First-principles data

- CsHgAmSe3 (Cmcm): r²SCAN+rVV10 magnitude of the spin contribution to the americium magnetic moment in the presence of SOC 5.81 μ_B, net spin moment with SOC 5.85 μB per formula unit
- non-crystalline Zn0.69Sn0.24Al0.07Ox: r²SCAN+rVV10 (remark: a learned potential made the glass) harmonic heat capacity at 100 K 0.208 J g⁻¹ K⁻¹, harmonic heat capacity at 150 K 0.300 J g⁻¹ K⁻¹, harmonic heat capacity at 200 K 0.372 J g⁻¹ K⁻¹, harmonic heat capacity at 250 K 0.424 J g⁻¹ K⁻¹, harmonic heat capacity at 300 K 0.461 J g⁻¹ K⁻¹, harmonic heat capacity at 400 K 0.509 J g⁻¹ K⁻¹
- monoclinic gold tin phosphide (Au3SnP7) (P21/m), electrons: r²SCAN+SOC (remark: The undoped crystal's own electrons and holes change the coefficient by 10 μV/K or more up to 10¹⁸ per cm³ at 300 K, up to 10¹⁹ at 600 K and up to 10²⁰ at 900 K, and the second set's often at heavier doping and lower temperature too. Those values hang on the gap, and on giving electrons and holes the same relaxation time. r2SCAN usually makes a gap too narrow. HSE06 gives these bands a gap of 0.47 eV) maximum PF/τ at 300 K with a Seebeck coefficient of at least 100 μV/K in magnitude 5.3 ×10¹⁰ W/(m K² s), maximum PF/τ at 600 K with a Seebeck coefficient of at least 100 μV/K in magnitude 12 ×10¹⁰ W/(m K² s), maximum PF/τ at 900 K with a Seebeck coefficient of at least 100 μV/K in magnitude 26 ×10¹⁰ W/(m K² s)
- Ni(NO3)3 (Ima2): r²SCAN+U mean onsite force constant of the nickel atoms 240 N/m, mean onsite force constant of the nitrogen atoms 823 N/m, mean onsite force constant of the oxygen atoms 375 N/m
- Pd7Au2 (P-31m): r2SCAN meta-GGA plasma frequency 5.69 eV, RMS Fermi velocity 4.33 ×10⁵ m/s, product of resistivity and mean free path 8.58 ×10⁻¹⁶ Ω m², ωp,min 5.66 eV, Drude plasma energy (maximum over directions) 5.71 eV, product of resistivity and electron mean free path along the most favourable axis 8.42 ×10⁻¹⁶ Ω m²
- orthorhombic Zr3NiIr2In2Al (Amm2): r2SCAN meta-GGA atomic volume 17.9 A^3/atom
- monoclinic tantalum trisulfide (10-1)/tetragonal tin dioxide (100): r²SCAN+rVV10 with HSE06 band edges (remark: this method failed a lab check: a barrier's change between two metals on one substrate) Schottky barrier Φn -0.259 eV, Schottky barrier Φp 3.11 eV
- triclinic Tl2Np3TeO12 (P-1): r²SCAN+U thallium 6s occupation number per atom 1.9, Tl 6s-band center vs. VBM (occupied states) -3.74 eV, thallium 6p occupation number per atom 0.4, Tl 6p-band center vs. VBM (occupied states) -2.95 eV, neptunium 6d occupation number per atom 1.6, Np 6d-band center vs. VBM (occupied states) -4.10 eV
- trigonal V2TiSiC4 (P3m1): DFT (PBEsol) average DOS within approximately ±0.2 eV of the Fermi level 0.519 states/eV per atom, modulus of rigidity (Hill average) 68.46 GPa, Hill-averaged Young's modulus 184.6 GPa, elastic tensor component C11 321.1 GPa, elastic tensor component C12 141.0 GPa, elastic tensor component C13 146.8 GPa
- amorphous As49Ge21Te20S10: r²SCAN+rVV10 (remark: a learned potential made the glass) average Z*(As) 0.00 e, average Z*(Ge) 2.02 e, average Z*(S) -2.35 e, average Z*(Te) -1.00 e
- Li2O2 (P-62m): r2SCAN meta-GGA dNN(O–O) 1.50 Å, closest Li–O contact distance 1.98 Å
- hexagonal Ba-In-Ga compound Ba2In6Ga3 (P-62m): r2SCAN meta-GGA plasma frequency 2.91 eV, RMS Fermi velocity 4.90 ×10⁵ m/s, product of resistivity and mean free path 32.2 ×10⁻¹⁶ Ω m², ωp,min 2.53 eV, Drude plasma energy (maximum over directions) 3.54 eV, product of resistivity and electron mean free path along the most favourable axis 23.5 ×10⁻¹⁶ Ω m²